Calculated properties

| Compound | Symmetry | Case | Method | Remark | Result | experiment |
|---|---|---|---|---|---|---|
| ZnGa4As4S | R3m | at 600 K | DFT-r2SCAN | - | lattice thermal conductivity (a) 9.9 W/(m K); lattice thermal conductivity (b) 9.9 W/(m K); lattice thermal conductivity (c) 7.8 W/(m K) | - |
| Sm2MoO6 | C2/c | at T = 300 K | DFT-r2SCAN | - | lattice thermal conductivity 2.8 W/(m K); isotopically pure lattice thermal conductivity 2.8 W/(m K); lattice thermal conductivity in 100 nm grains 2.2 W/(m K); lattice thermal diffusivity 1.2 mm²/s; isochoric heat capacity 2.37 MJ/(m³ K); heat capacity weighted anharmonic linewidth percent of frequency 2.4 | - |
| double perovskite La2NiPtO6 | - | at T = 600 K | r2SCAN+U | - | lattice thermal conductivity 2.5 W/(m K); isotopically pure lattice thermal conductivity 2.5 W/(m K); lattice thermal conductivity in 100 nm grains 2.0 W/(m K); lattice thermal diffusivity 0.79 mm²/s; isochoric heat capacity 3.13 MJ/(m³ K); heat capacity weighted anharmonic linewidth percent of frequency 5.6 | - |
| Zn2TiF8 | C2/m | at T = 300 K | DFT-r2SCAN | - | lattice thermal conductivity (a) 2.6 W/(m K); lattice thermal conductivity (b) 3.8 W/(m K); lattice thermal conductivity (c) 2.8 W/(m K) | - |
| Lu2O3 | R-3c | at 300 K | DFT-r2SCAN | - | lattice thermal conductivity (a) 15 W/(m K); lattice thermal conductivity (b) 15 W/(m K); lattice thermal conductivity (c) 15 W/(m K) | Lu2O3 (Ia-3): thermal conductivity 12.6 W/(m K) (single crystal, undoped); Lu2O3 (cubic, Ia-3): thermal conductivity 12.5 W/(m K) |
| Cs2SiS3 | C2/m | at T = 300 K | r2SCAN+rVV10 | - | lattice thermal conductivity 0.65 W/(m K); isotopically pure lattice thermal conductivity 0.66 W/(m K); lattice thermal conductivity in 100 nm grains 0.57 W/(m K); lattice thermal diffusivity 0.57 mm²/s; isochoric heat capacity 1.15 MJ/(m³ K); heat capacity weighted anharmonic linewidth percent of frequency 6.4 | - |
| NbBO4 | I41/amd | at T = 600 K | DFT-r2SCAN | - | lattice thermal conductivity 16 W/(m K); isotopically pure lattice thermal conductivity 16 W/(m K); lattice thermal conductivity in 100 nm grains 11 W/(m K); lattice thermal diffusivity 4.1 mm²/s; isochoric heat capacity 3.98 MJ/(m³ K); heat capacity weighted anharmonic linewidth percent of frequency 1.6 | - |
| RbSmSe2 | R-3m | at T = 300 K | r2SCAN+rVV10 | - | lattice thermal conductivity (a) 3.8 W/(m K); lattice thermal conductivity (b) 3.8 W/(m K); lattice thermal conductivity (c) 2.2 W/(m K) | - |
| AgZn2MnSe4 | I-42m | at T = 300 K | DFT-r2SCAN | metallic, and in good metals electrons carry most of the heat; the lattice part leaves out scattering by electrons, so may be too high | lattice thermal conductivity (a) 2.9 W/(m K); lattice thermal conductivity (b) 2.9 W/(m K); lattice thermal conductivity (c) 2.9 W/(m K) | - |
| Mg5CdS6 | C2/m | at 600 K | DFT-r2SCAN | - | lattice thermal conductivity 2.4 W/(m K); isotopically pure lattice thermal conductivity 2.4 W/(m K); lattice thermal conductivity in 100 nm grains 1.9 W/(m K); lattice thermal diffusivity 1.1 mm²/s; isochoric heat capacity 2.23 MJ/(m³ K); heat capacity weighted anharmonic linewidth percent of frequency 6.1 | - |
| OsSbSe | P21/c | at 300 K | DFT-r2SCAN | - | lattice thermal conductivity (a) 22 W/(m K); lattice thermal conductivity (b) 19 W/(m K); lattice thermal conductivity (c) 21 W/(m K) | - |
| Sr3(BO3)P | P63/mmc | at T = 300 K | DFT-r2SCAN | - | lattice thermal conductivity 3.0 W/(m K); isotopically pure lattice thermal conductivity 3.1 W/(m K); lattice thermal conductivity in 100 nm grains 2.1 W/(m K); lattice thermal diffusivity 1.8 mm²/s; isochoric heat capacity 1.69 MJ/(m³ K); heat capacity weighted anharmonic linewidth percent of frequency 2.3 | - |